Simulation summary

r2SCAN meta-GGA predicts that the (100) surface of Mo3Pd2N in P4132 (ending in half a plane of MoN over Pd) has an outer atoms move out from slab middle (Mo) of -0.29 Å and an outer atoms move out from slab middle (N) of -0.41 Å.
r²SCAN+rVV10 gives the Ba₂BiAlS₅(100) surface in Cmc2₁ (top layer Ba₂BiAlS₅, then Ba₂BiAlS₅) an outer atoms move out from slab middle (Ba) of -0.10 Å, an outer atoms move out from slab middle (Bi) of -0.16 Å and an outer atoms move out from slab middle (Al) of -0.55 Å.
r²SCAN+rVV10 predicts that the barium orthothiophosphate(101̄1) surface in P3̄m1 (top layer 2 S, then Ba) has an outer atoms move out from slab middle (S) of 0.05 Å.
r2SCAN meta-GGA predicts that the CoAl₃(100) surface in Pnma (top layer Al, then Co) has an outer atoms move out from slab middle (Al) of -0.21 Å.
r2SCAN meta-GGA gives the ordered Sr₀.₅Ca₁.₅Sn(010) surface in Pmc2₁ (top layer Sr, then Sn) an outer atoms move out from slab middle (Sr) of -0.15 Å.
r2SCAN meta-GGA gives the orthorhombic La₂TiO₅(101) surface (top layer O, then Ti) an outer atoms move out from slab middle (O) of -0.44 Å.
r2SCAN meta-GGA gives the Sm₂SCl₄(110) surface in C2/c (top layer Cl, then SmCl₂) an outer atoms move out from slab middle (Cl) of -0.15 Å.
r²SCAN+rVV10 gives the NiPtSe₄(100) surface in P2/m (top layer Se, then Se and NiPt) an outer atoms move out from slab middle (Se) of -0.01 Å.